Computed values

[r²SCAN+rVV10] Br2FSnTl (space group #11): exfoliation energy = 17.5 meV/Å², exfoliation energy = 60 meV/atom, layer ionisation energy = 5.94 eV
[r²SCAN+rVV10] RhGeTe4 (space group C2/m): exfoliation energy = 30.8 meV/Å²
[r²SCAN+rVV10] GeAs3 (space group R-3m): exfoliation energy = 53.2 meV/Å², exfoliation energy = 321 meV/atom, layer states at Fermi level = 0.58 per eV per atom, layer work function = 4.84 eV, layer thickness between outermost nuclei = 1.42 Å
[rev-vdW-DF2] BiO5Tc (space group #2): exfoliation energy = 15.9 meV/Å²
[r²SCAN+rVV10] NbNiSeTe (space group #53): exfoliation energy = 24.5 meV/Å², exfoliation energy = 75 meV/atom, exfoliation energy from a better stacking = 25.0 meV/Å², layer states at Fermi level = 0.57 per eV per atom, layer work function = 4.77 eV
[r²SCAN+D4] Sb2Se2Te (space group #160): exfoliation energy = 17.4 meV/Å², depth of a free layer's highest filled level below the vacuum's = 5.351 eV, net moment of a free layer = 0 μB per nm², calculated excess of a free layer's least direct gap over its band gap = 0.17 eV, calculated excess of a free layer's band gap over the crystal's = 0.34 eV
[r²SCAN+rVV10] Co2NbTe6 (space group #12): exfoliation energy = 25.4 meV/Å²
[r²SCAN+rVV10] InOPuTe2 (space group #129): exfoliation energy = 24.1 meV/Å², exfoliation energy = 39 meV/atom, layer states at Fermi level = 0.70 per eV per atom, layer work function = 5.21 eV, layer net moment = 4.59 μB per formula unit
[r²SCAN+rVV10] NiVTe2 (space group Pmna): exfoliation energy = 22.38 meV/Å²
[r²SCAN+rVV10] AuPtTe3 (space group #11): exfoliation energy = 26.5 meV/Å², exfoliation energy = 78 meV/atom, exfoliation energy from a better stacking = 29.6 meV/Å², layer states at Fermi level = 0.24 per eV per atom, layer work function = 5.15 eV
[r²SCAN+rVV10] SiP (silicon phosphide) (space group #164): exfoliation energy = 15.8 meV/Å², exfoliation energy = 43 meV/atom, exfoliation energy from a better stacking = 17.6 meV/Å², layer ionisation energy = 6.14 eV
[r²SCAN+rVV10] RhS6Ta2 (space group #12): exfoliation energy = 22.9 meV/Å², exfoliation energy = 74 meV/atom, layer states at Fermi level = 0.21 per eV per atom, layer work function = 6.14 eV, layer thickness between outermost nuclei = 3.65 Å
[r²SCAN+U+rVV10] MnGa2Cl8 (space group Pc): exfoliation energy = 12.6 meV/Å², exfoliation energy = 50 meV/atom, layer ionisation energy = 7.88 eV, layer electron affinity = 3.44 eV
[r²SCAN+D4] kermesite (antimony oxysulfide): exfoliation energy = 21.2 meV/Å², exfoliation energy without the dispersion term = 8.92 meV/Å²
[r²SCAN+U+rVV10] Mg3VCl8 (space group R-3m): exfoliation energy = 11.7 meV/Å², exfoliation energy = 44 meV/atom, layer ionisation energy = 6.22 eV, layer electron affinity = 2.68 eV, layer thickness between outermost nuclei = 2.74 Å
[r²SCAN+rVV10] FeS (space group P4/nmm): exfoliation energy = 20.5 meV/Å², exfoliation energy = 75 meV/atom, layer ionisation energy = 5.23 eV, layer electron affinity = 4.54 eV, layer thickness between outermost nuclei = 2.54 Å
[r²SCAN+rVV10] InTe2Se (space group P21/m): exfoliation energy = 25.6 meV/Å², exfoliation energy = 60 meV/atom, layer states at Fermi level = 0.18 per eV per atom, layer work function = 4.79 eV, layer thickness between outermost nuclei = 9.09 Å
[r²SCAN+D4] I2PY2 (space group #166): exfoliation energy = 10.98 meV/Å²
[r²SCAN+rVV10] AgP2S6Y (space group #163): exfoliation energy = 15.4 meV/Å², exfoliation energy = 53 meV/atom, layer ionisation energy = 6.48 eV, layer electron affinity = 3.99 eV
[r²SCAN+rVV10] PtTe2 (space group P-3m1): exfoliation energy = 26.54 meV/Å²
[r²SCAN+rVV10] 2H-VSe2 (space group P63/mmc): exfoliation energy = 21.6 meV/Å²
[r²SCAN+rVV10] Ga2S3 (gallium sesquisulfide) (space group #36): exfoliation energy = 18.0 meV/Å², exfoliation energy = 39 meV/atom, layer ionisation energy = 6.93 eV, layer electron affinity = 4.59 eV
[r²SCAN+rVV10] Ni2Se (space group #63): exfoliation energy = 29.5 meV/Å², exfoliation energy without the dispersion term = 8.58 meV/Å²
[r²SCAN+rVV10] NaGa(NH2)4 (sodium tetraamidogallate) (space group #14): exfoliation energy = 11.0 meV/Å², exfoliation energy = 16 meV/atom, exfoliation energy without relaxing the layer = 16.9 meV/Å², layer ionisation energy = 5.09 eV
[optB86b-vdW] rhombohedral bismuth triselenide: exfoliation energy = 22.4 meV/Å²
[r²SCAN+U+rVV10] Cl4MnSn (space group #31): exfoliation energy = 16.3 meV/Å², exfoliation energy = 98 meV/atom, exfoliation energy without relaxing the layer = 19.7 meV/Å², layer ionisation energy = 6.99 eV